Simulation summary

## orthorhombic MgPt2 intermetallic (Pnma, No. 62)
r2SCAN results
plasma energy: 3.66 eV
rms Fermi velocity ⟨v_F²⟩^(1/2): 4.27 ×10⁵ m/s
ρ·λ: 17.8 ×10⁻¹⁶ Ω m²
smallest principal plasma frequency: 3.53 eV
plasma frequency along the direction where it is highest: 3.84 eV
resistivity × MFP along the best axis: 16.0 ×10⁻¹⁶ Ω m²

## trigonal Ce2O2S (P-3m1, No. 164)
PBEsol+SOC results
density of electronic states g(E) within roughly 0.2 eV on either side of the Fermi level: 2.018 states/eV per atom
largest local spin magnetic moment μ_spin: 0.809 μ_B
highest atom-resolved orbital moment mL in absolute value: 0.667 μ_B

## tetragonal cadmium beryllium sulfide CdBeS2 (I-42d, No. 122), antisite S on the Cd sublattice
r²SCAN with HSE06 band edges results
charge-state transition level (+/0) referenced to the VBM: 0.78 eV
donor ionization energy (+/0): 2.74 eV
acceptor ionization energy (0/−): 2.12 eV
charge-state transition level (0/−) under the CBM: 1.40 eV
charge-state transition level (−/2−) referenced to the VBM: 2.48 eV
charge-state transition level (−/2−) under the CBM: 1.05 eV

## Rb2Sr2NpO6 (C2/m)
r2SCAN results
on-site magnetic moment m_Np: 1.03 μ_B

## elpasolite Cs2NaLaBr6 (Fm-3m, No. 225)
r²SCAN+rVV10 results
mean atomic volume: 38 A^3/atom

## α-Ge, F in an interstitial position
HSE06 results
charge-state transition level (+/−) referenced to the VBM: 0.12 eV
charge-state transition level (+/−) under the CBM: 0.63 eV

## alpha-quartz SiO2, Na–B defect pair (Na_{i}–B_{Si})
PBE0 results
remark: the host may rearrange around B_Si–Na_i(-2); some electrons of B_Si–Na_i(-2) may be the host's own; the host may rearrange around Na_i(-1)
pairing energy for (B_{Si}–Na_{i})′′ formed from B_{Si}′ + Na_{i}′ (energy cost of separating the pair): 0.01 eV

## tetragonal YCu3Ga4 intermetallic (P4/mmm, No. 123)
r2SCAN results
spectral width of the hyperbolic regime: 0.00 eV
average imaginary part of the interband relative permittivity (800–2500 nm): 32

## monoclinic Ca8IrBi2 intermetallic (C2/m, No. 12)
r2SCAN results
magnetization: 0.045 T
spin polarization at EF: 61 %

## tetragonal ordered Zn2PBr0.5Cl0.5 (I-42m, No. 121)
r2SCAN results
shear modulus of elasticity: 23 GPa
E: 61 GPa

## orthorhombic Sr3In4Pb intermetallic (Cmcm, No. 63)
r2SCAN results
volume-normalized absorption cross section of a small nanosphere in water (400–700 nm): 12 μm²/μm³
volume-normalized absorption cross section of a small nanosphere in water (700–1350 nm): 3.6 μm²/μm³

## tetragonal Cu3PS4 (I-42m, No. 121)
r2SCAN results
average LO phonon energy: 44 meV

## MnRu3Ga2 (Cmmm)
r2SCAN results
plasma energy: 4.31 eV
rms Fermi velocity ⟨v_F²⟩^(1/2): 4.70 ×10⁵ m/s
ρ·λ: 13.9 ×10⁻¹⁶ Ω m²
smallest principal plasma frequency: 3.17 eV
plasma frequency along the direction where it is highest: 5.36 eV
resistivity × MFP along the best axis: 8.89 ×10⁻¹⁶ Ω m²

## cubic Nd2O3, at 300 K
r2SCAN results
frequency at 50% cumulative lattice thermal conductivity: 44 cm⁻¹
frequency at 90% cumulative lattice thermal conductivity: 106 cm⁻¹

## tetragonal Eu2Be2GeO7 (P-42_1m, No. 113)
r2SCAN results
effective mass of electrons in the (001) plane: 33 m₀

## orthorhombic Fe2RhPd3 intermetallic (Cmmm, No. 65)
r2SCAN results
average Bader volume per Fe atom: 10.8 Å^3
average Bader volume per Rh atom: 15.5 Å^3
average Bader volume per Pd atom: 15.8 Å^3

## orthorhombic Sc3CoAl5 intermetallic (Amm2, No. 38)
r2SCAN results
formation energy: -0.5 eV/atom

## Cd2Zn2Te3Se (C2)
r²SCAN + spin-orbit coupling results
intrinsic Seebeck coefficient at 600 K: -664 uV/K
intrinsic Seebeck coefficient at 900 K: -436 uV/K

## Sr3Ir2O7 (P2/c)
r²SCAN with the gap of HSE06, with independent particles results
imaginary part of the film's refractive index at 365 nm: 1.18
365 nm refractive index (RI) of the film: 2.42

## RaY2NiO5 (Immm)
HSE06 results
max. abs. magnetic moment per Ni atom (within atomic spheres): 1.63 μ_B

## rhombohedral Hg7S5Se2 (R3m, No. 160), on the lattice of Cd7S5Se2
GAM results
calculated Eg: 0.0 eV

## trigonal sodium lithium actinium phosphide NaLi2AcP2 (P-3m1, No. 164), +1.6% uniaxial strain along [0001]
HSE12 results
calculated Eg: 1.7 eV

## tetragonal silver zinc indium selenide AgZn2InSe4 (I-42m, No. 121)
r²SCAN+rVV10 results
shear modulus of elasticity: 19 GPa
E: 53 GPa

## trigonal rubidium zirconium fluoride Rb2ZrF6 (P-3m1, No. 164)
r2SCAN results
static dielectric constant: 8